DFT results

Within r2SCAN, strontium tellurate (space group C2/c) is found to have an average Bader volume of Sr of 17.4 Å³, an average Bader volume of Te of 9.3 Å³ and an average Bader volume of O of 14.8 Å³. Within r2SCAN+U+rVV10, K2Co2Cl7 (space group P2_1) is found to have an average Bader volume of K of 21.0 Å³, an average Bader volume of Co of 12.3 Å³ and an average Bader volume of Cl of 32.5 Å³.